Computed values

compound	symmetry	method	result
GeSi4C4Sn	Cm, #8	r2SCAN meta-GGA	unit cell volume 260.5 Å³; number of formula units Z 2; volume per atom 13.02 Å³
Nb2TiMo	P4/mmm	PET-OMat-S (machine-learned potential)	unit cell volume (Z = 1) 69.25 Å³
Na2Ca2(CO3)3	Amm2, #38	r2SCAN+rVV10	unit cell volume 377.9 Å³; number of atoms in the cell 32
MnCo5Ga4	P4/mmm, #123	DFT (PBEsol)	unit cell volume 114.0 Å³; number of atoms in the cell 10
LaNi2P2	I4/mmm, #139	HSE06 hybrid DFT	unit cell volume 151.0 Å³; number of atoms in the cell 10
GaAl3B2P6	P3m1	DFT (PBEsol)	unit cell volume 208.0 Å³; number of atoms in the cell 12; volume per atom 17.33 Å³
chalcopyrite copper gallium ditelluride	-	r2SCAN+rVV10	unit cell volume 430.4 Å³; number of formula units Z 4
Ga2SiGeO6	P31m, #157	SCAN+rVV10	unit cell volume (10 atoms) 119.1 Å³
Sr3Ir2Sb3	Cmcm, #63	r2SCAN+rVV10	unit cell volume 840.3 Å³; number of formula units Z 4
TiO2 (titanium(IV) oxide)	C2/m, #12	r2SCAN meta-GGA	unit cell volume 1524 Å³; number of formula units Z 40
Ba2Pd3O4Br2	I4/mmm, #139	r2SCAN meta-GGA	unit cell volume 486.4 Å³; number of atoms in the cell 22
CsNpTiS4	P-1, #2	r2SCAN+rVV10	unit cell volume 401.9 Å³; number of formula units Z 2
Zr3N	P6_322, #182	r2SCAN meta-GGA	unit cell volume 146.5 Å³; number of formula units Z 2
Sr2PtAuZn2Si4	C222, #21	HSE06 hybrid DFT	unit cell volume (Z = 2) 377.0 Å³
Na5Sn	F-43m, #216	r2SCAN meta-GGA	unit cell volume 718.1 Å³; number of formula units Z 4
Na2TeO3 (sodium tellurate(IV))	P321, #150	MACE-MPA-0 (machine-learned potential)	unit cell volume (Z = 2) 192.0 Å³